Calculated properties

AgMg₈Ni₁₅O₂₄ (Cm, monoclinic) / r2SCAN+U / unit-cell volume (Z = 2): 895.7 Å³ / volume per atom: 9.330 Å³
spinel FeRh₂S₄ / LDA / unit-cell volume: 845.0 Å³ / number of atoms in the cell: 56